{"formula": "olivine-type Mg2SnS4", "case": "at 300 K", "xc": "r2SCAN", "lattice thermal conductivity (κ_l) along [100] [W m-1 K-1]": 1.9, "lattice thermal conductivity along the b axis [W m-1 K-1]": 2.8, "κ_L along c [W m-1 K-1]": 3.5}
{"formula": "ScI3", "sg": "R-3", "case": "at 600 K", "xc": "r2SCAN+rVV10", "phonon thermal conductivity (κ_ph) [W m-1 K-1]": 0.63, "isotopically pure lattice thermal conductivity [W m-1 K-1]": 0.63, "κ_L at 100 nm grain size [W m-1 K-1]": 0.56, "thermal diffusivity α (lattice only) [mm²/s]": 0.58, "heat capacity at constant volume (C_v) [MJ/(m³ K)]": 1.08, "heat-capacity-weighted anharmonic phonon linewidth as a percentage of frequency": 5.1}